Computed values

We ran derived from AMSET without the carriers' screening of phonons (r2SCAN's bands fitted to HSE06's, with spin-orbit coupling), and from the phonons' Boltzmann equation (r2SCAN+rVV10) on HgCd4Te5 (R3m) and found that its dimensionless figure of merit at 600 K, optimized over hole concentration, with the phonon thermal conductivity scaled from 300 K is 0.443. When As4Ba2CeTh (Imma) (temperature: 600, bands: hse06, carriers: holes, doping: 19) is calculated with derived from AMSET without the carriers' screening of phonons (r2SCAN's bands fitted to HSE06's, with spin-orbit coupling), and from the phonons' Boltzmann equation (r2SCAN+rVV10), the dimensionless figure of merit at 600 K, optimized over hole concentration, with the phonon thermal conductivity scaled from 300 K is 0.31. We ran derived from AMSET without the carriers' screening of phonons (r2SCAN's bands fitted to HSE06's, with spin-orbit coupling), and from the phonons' Boltzmann equation (r2SCAN+rVV10) on Cs3In13As10 (R3m) (temperature: 300) and found that its dimensionless figure of merit at 600 K, optimized over hole concentration, with the phonon thermal conductivity scaled from 300 K is 0.99. We ran derived from AMSET without the carriers' screening of phonons (r2SCAN's bands fitted to HSE06's, with spin-orbit coupling), and from the phonons' Boltzmann equation (r2SCAN+rVV10) on HgP4Sn2Zn (I-42m) (temperature: 600, bands: hse06, carriers: holes, doping: 19) and found that its dimensionless figure of merit at 600 K, optimized over hole concentration, with the phonon thermal conductivity scaled from 300 K is 0.47.